At the r²SCAN+rVV10 with HSE06 band edges level, the BaO(001) (rock salt structure)/Ag(001) interface shows an electron barrier of 1.89 eV.

According to r2SCAN, TiNb2 in I4/mmm, no. 139 has a quadrupole coupling size (Nb) of 2.71 MHz and a highest NQR line (Nb) of 0.452 MHz.